DFT results

crystal	space group	method	result
NiZr₃	Pm3̄n	r2SCAN meta-GGA	volume 19.5 Å³/atom
Sr2ZnBiSb	Cmc21	r2SCAN+rVV10	distance to the next valence band 0.06 eV